NaAg3Cl4 [I-42m]
functional: r2SCAN+rVV10 shifted to the HSE06 gap
E_onset (direct absorption, α = 1/μm): 3.30 eV
computed absorption onset relative to the band gap: 0.51 eV
E_onset (direct absorption, α = 10/μm): 4.73 eV
direct absorption coefficient at 589 nm: 0.00 per μm
η_max of an ideal 0.5 μm thick solar cell (direct transitions only): 1.8 %

C₁₄H₁₂Ag₂N₂O₄ [C2/c, #15]
functional: r2SCAN+rVV10 shifted to the HSE06 gap
E_onset (direct absorption, α = 1/μm): 4.06 eV
computed absorption onset relative to the band gap: 0.81 eV
E_onset (direct absorption, α = 10/μm): 4.29 eV
direct absorption coefficient at 589 nm: 0.00 per μm
η_max of an ideal 0.5 μm thick solar cell (direct transitions only): 0.8 %

potassium sodium indium oxide K₂Na₃InO₄ [Pnnm, #58]
functional: r2SCAN shifted to the HSE06 gap
E_onset (direct absorption, α = 1/μm): 3.53 eV
computed absorption onset relative to the band gap: 0.02 eV
E_onset (direct absorption, α = 10/μm): 4.06 eV
direct absorption coefficient at 589 nm: 0.00 per μm
η_max of an ideal 0.5 μm thick solar cell (direct transitions only): 1.1 %

Li2HgGa2Cl6 [P-1]
functional: r2SCAN+rVV10 shifted to the HSE06 gap
E_onset (direct absorption, α = 1/μm): 4.06 eV
computed absorption onset relative to the band gap: 0.19 eV
E_onset (direct absorption, α = 10/μm): 4.17 eV
direct absorption coefficient at 589 nm: 0.00 per μm
η_max of an ideal 0.5 μm thick solar cell (direct transitions only): 0.0 %

Pb3In2Br8 [C2/m]
functional: r2SCAN+rVV10 shifted to the HSE06 gap
E_onset (direct absorption, α = 1/μm): 2.96 eV
computed absorption onset relative to the band gap: 0.12 eV
E_onset (direct absorption, α = 10/μm): 3.53 eV
direct absorption coefficient at 589 nm: 0.00 per μm
η_max of an ideal 0.5 μm thick solar cell (direct transitions only): 4.8 %

RbICl₄ [I4/mcm, #140]
functional: r2SCAN+rVV10 shifted to the HSE06 gap
E_onset (direct absorption, α = 1/μm): 3.62 eV
computed absorption onset relative to the band gap: 0.16 eV
E_onset (direct absorption, α = 10/μm): 4.16 eV
direct absorption coefficient at 589 nm: 0.00 per μm
η_max of an ideal 0.5 μm thick solar cell (direct transitions only): 0.6 %

potassium zinc telluride K₂ZnTe₂ [Ibam, #72]
functional: r2SCAN+rVV10 shifted to the HSE06 gap
E_onset (direct absorption, α = 1/μm): 3.31 eV
computed absorption onset relative to the band gap: 0.41 eV
E_onset (direct absorption, α = 10/μm): 3.61 eV
direct absorption coefficient at 589 nm: 0.00 per μm
η_max of an ideal 0.5 μm thick solar cell (direct transitions only): 2.3 %

rubidium sodium aluminum fluoride RbNa₂AlF₆ [P2₁/c, #14]
functional: r2SCAN shifted to the HSE06 gap
E_onset (direct absorption, α = 1/μm): 9.08 eV
computed absorption onset relative to the band gap: 0.39 eV
E_onset (direct absorption, α = 10/μm): 9.64 eV
direct absorption coefficient at 589 nm: 0.00 per μm
η_max of an ideal 0.5 μm thick solar cell (direct transitions only): 0.0 %

Ba(ClO4)2 [Fddd]
functional: r2SCAN shifted to the HSE06 gap
E_onset (direct absorption, α = 1/μm): 8.25 eV
computed absorption onset relative to the band gap: 0.24 eV
E_onset (direct absorption, α = 10/μm): 8.32 eV
direct absorption coefficient at 589 nm: 0.00 per μm
η_max of an ideal 0.5 μm thick solar cell (direct transitions only): 0.0 %

barium vanadium fluoride BaVF₅ [P2₁2₁2₁, #19]
functional: r2SCAN+U shifted to the HSE06 gap
E_onset (direct absorption, α = 1/μm): 4.96 eV
computed absorption onset relative to the band gap: 1.30 eV
E_onset (direct absorption, α = 10/μm): 7.40 eV
direct absorption coefficient at 589 nm: 0.00 per μm
η_max of an ideal 0.5 μm thick solar cell (direct transitions only): 0.0 %

strontium gallium aluminum oxide SrGa₃Al₉O₁₉ [P6₃/mmc, #194]
functional: r2SCAN shifted to the HSE06 gap
E_onset (direct absorption, α = 1/μm): 5.79 eV
computed absorption onset relative to the band gap: 0.47 eV
E_onset (direct absorption, α = 10/μm): 7.01 eV
direct absorption coefficient at 589 nm: 0.00 per μm
η_max of an ideal 0.5 μm thick solar cell (direct transitions only): 0.0 %

(NH₄)₂Zn(H₂P₂O₇)₂·2H₂O [P1̄, #2]
functional: r2SCAN+rVV10 shifted to the HSE06 gap
E_onset (direct absorption, α = 1/μm): 8.04 eV
computed absorption onset relative to the band gap: 0.86 eV
E_onset (direct absorption, α = 10/μm): 9.17 eV
direct absorption coefficient at 589 nm: 0.00 per μm
η_max of an ideal 0.5 μm thick solar cell (direct transitions only): 0.0 %

FeBO₃ (ferric borate) [Pnma, #62]
functional: r2SCAN+U shifted to the HSE06 gap
E_onset (direct absorption, α = 1/μm): 3.63 eV
computed absorption onset relative to the band gap: 0.07 eV
E_onset (direct absorption, α = 10/μm): 3.77 eV
direct absorption coefficient at 589 nm: 0.00 per μm
η_max of an ideal 0.5 μm thick solar cell (direct transitions only): 0.8 %

C₆H₇O₂P [Pna2₁, #33]
functional: r2SCAN+rVV10 shifted to the HSE06 gap
E_onset (direct absorption, α = 1/μm): 5.05 eV
computed absorption onset relative to the band gap: 0.03 eV
E_onset (direct absorption, α = 10/μm): 5.08 eV
direct absorption coefficient at 589 nm: 0.00 per μm
η_max of an ideal 0.5 μm thick solar cell (direct transitions only): 0.0 %

Be2(BO3)(OH) [Pbca]
functional: r2SCAN shifted to the HSE06 gap
E_onset (direct absorption, α = 1/μm): 8.40 eV
computed absorption onset relative to the band gap: 0.62 eV
E_onset (direct absorption, α = 10/μm): 9.33 eV
direct absorption coefficient at 589 nm: 0.00 per μm
η_max of an ideal 0.5 μm thick solar cell (direct transitions only): 0.0 %

Pb₃O₂I₂ [Pnma, #62]
functional: r2SCAN+rVV10 shifted to the HSE06 gap
E_onset (direct absorption, α = 1/μm): 3.21 eV
computed absorption onset relative to the band gap: 0.32 eV
E_onset (direct absorption, α = 10/μm): 3.61 eV
direct absorption coefficient at 589 nm: 0.00 per μm
η_max of an ideal 0.5 μm thick solar cell (direct transitions only): 2.6 %